r²SCAN predicts that orthorhombic palladium monosilicide (PdSi) has an electronic contribution to the heat capacity of 0.4 J/(mol K).
r²SCAN predicts that GaMnNi2 (I4/mmm) has an electronic contribution to the heat capacity of 1.2 J/(mol K).
r²SCAN gives face-centered cubic gold (Au) an electronic contribution to the heat capacity of 0.2 J/(mol K).
r²SCAN gives ScCr6Ge6 (Amm2) an electronic contribution to the heat capacity of 4 J/(mol K).